Calculations on Zr₆Zn₆N in No. 227 with r²SCAN yield a C11 of 202 GPa, a C12 of 81.9 GPa and a C44 of 68.7 GPa.